Sr2Bi2O2S3 (C2/m) was studied in r²SCAN, where its vibrational free energy (50 K) equals 35 meV/atom, its vibrational free energy (100 K) equals 30 meV/atom, its vibrational free energy (200 K) equals 10 meV/atom, its vibrational free energy (298 K) equals -20 meV/atom, its vibrational free energy (600 K) equals -155 meV/atom and its vibrational free energy (1000 K) equals -393 meV/atom. GeSb (C2/m) was studied in r²SCAN+rVV10, where its vibrational free energy (50 K) equals 26 meV/atom, its vibrational free energy (100 K) equals 20 meV/atom, its vibrational free energy (200 K) equals -4 meV/atom, its vibrational free energy (298 K) equals -39 meV/atom, its vibrational free energy (600 K) equals -189 meV/atom and its vibrational free energy (1000 K) equals -449 meV/atom. Nb2NiRuSn2 (I-42d) was studied in r²SCAN, where its vibrational free energy (50 K) equals 33 meV/atom, its vibrational free energy (100 K) equals 30 meV/atom, its vibrational free energy (200 K) equals 14 meV/atom, its vibrational free energy (298 K) equals -13 meV/atom, its vibrational free energy (600 K) equals -139 meV/atom and its vibrational free energy (1000 K) equals -365 meV/atom. Within r²SCAN+rVV10, CH5B9Br5Cs (P4/nmm) is found to have a vibrational free energy (50 K) of 131 meV/atom, a vibrational free energy (100 K) of 128 meV/atom, a vibrational free energy (200 K) of 116 meV/atom, a vibrational free energy (298 K) of 99 meV/atom, a vibrational free energy (600 K) of 19 meV/atom and a vibrational free energy (1000 K) of -132 meV/atom. Within r²SCAN, lanthanum manganese indium sulfide (La3MnInS7) (P6_3) is found to have a vibrational free energy (50 K) of 32 meV/atom, a vibrational free energy (100 K) of 28 meV/atom, a vibrational free energy (200 K) of 9 meV/atom, a vibrational free energy (298 K) of -21 meV/atom, a vibrational free energy (600 K) of -155 meV/atom and a vibrational free energy (1000 K) of -391 meV/atom. Within r²SCAN, Sr2PtSbO6 (C2/m) is found to have a vibrational free energy (50 K) of 60 meV/atom, a vibrational free energy (100 K) of 58 meV/atom, a vibrational free energy (200 K) of 46 meV/atom, a vibrational free energy (298 K) of 27 meV/atom, a vibrational free energy (600 K) of -69 meV/atom and a vibrational free energy (1000 K) of -253 meV/atom. Within r²SCAN, Tm2Ti2O7 (Fd-3m) is found to have a vibrational free energy (50 K) of 63 meV/atom, a vibrational free energy (100 K) of 60 meV/atom, a vibrational free energy (200 K) of 49 meV/atom, a vibrational free energy (298 K) of 29 meV/atom, a vibrational free energy (600 K) of -66 meV/atom and a vibrational free energy (1000 K) of -248 meV/atom. Within r²SCAN+rVV10, InSbSe3 (Pnma) is found to have a vibrational free energy (50 K) of 22 meV/atom, a vibrational free energy (100 K) of 15 meV/atom, a vibrational free energy (200 K) of -12 meV/atom, a vibrational free energy (298 K) of -50 meV/atom, a vibrational free energy (600 K) of -211 meV/atom and a vibrational free energy (1000 K) of -484 meV/atom.